- Hf2Ti3Co8Sn3 [Pm-3m], double counting: fixed, bands: r2scan, kelvin: 600: r2SCAN+DMFT at 600 K with a fixed double counting, paramagnetic paramagnet's gap by DMFT 0.0 eV, paramagnet's largest lasting local moment along one axis by DMFT 0.39 μB, largest instantaneous local moment along one axis by DMFT 1.55 μB